Calculated properties

We ran PBEsol on Sn2BO3Br (P321) and found that its hole mass (harmonic mean over directions) is 0.977 m_e, its shear modulus (Hill average) is 17.04 GPa, its Young's modulus (Hill average) is 44.34 GPa, its elastic constant C11 is 82.79 GPa and its elastic constant C12 is 49.97 GPa.
When NaRhSe2 (R-3m) is calculated with LDA, the hole mass (harmonic mean over directions) is 1.497 m_e.
We ran PBEsol on Sr2Sn4TeS5 (C2) and found that its hole mass (harmonic mean over directions) is 0.139 m_e and its highest zone-centre vibration of the computed cell is 228.0 cm⁻¹.
When Pb2Y2ZnW2O12 (R-3) ((0001)-plane biaxial strain: +1%) is calculated with r2SCAN, the hole mass (harmonic mean over directions) is 0.980 m_e, the energy relative to the unstrained cell is 2.173 meV/atom and the mean in-plane stress, positive in tension is 2.905 GPa.
When Mg2CdZn2Te5 (I-4m2) is calculated with PBEsol, the hole mass (harmonic mean over directions) is 0.280 m_e, the shear modulus (Hill average) is 15.73 GPa, the Young's modulus (Hill average) is 41.98 GPa, the elastic constant C11 is 68.09 GPa and the elastic constant C12 is 22.36 GPa.
We ran BEEF-vdW on Mg2SnSiAs4 (I-4) and found that its hole mass (harmonic mean over directions) is 0.222 m_e, its shear modulus (Hill average) is 25.48 GPa, its Young's modulus (Hill average) is 65.48 GPa, its elastic constant C11 is 76.38 GPa and its elastic constant C12 is 37.68 GPa.
We ran SCAN on NbMnFeSn (F-43m) and found that its hole mass (harmonic mean over directions) is 0.561 m_e.
We ran r2SCAN on Cu2AlGaTe4 (I-4) (1/1 SL) and found that its hole mass (harmonic mean over directions) is 0.247 m_e.
When Zn2HfSnO6 (R3) (2/2 SL) is calculated with MS-B86bl, the hole mass (harmonic mean over directions) is 2.478 m_e.
We ran r2SCAN on CsRbNa2Cd2O4 (C2) (+2.4% biaxial strain in the (001) plane) and found that its hole mass (harmonic mean over directions) is 1.447 m_e, its energy relative to the unstrained cell is 5.077 meV/atom and its mean in-plane stress, positive in tension is 1.788 GPa.
When NaMgSb (F-43m) is calculated with rSCAN, the hole mass (harmonic mean over directions) is 0.280 m_e.
When PbHfSiO5 (C2/c) is calculated with PBEsol, the hole mass (harmonic mean over directions) is 1.185 m_e.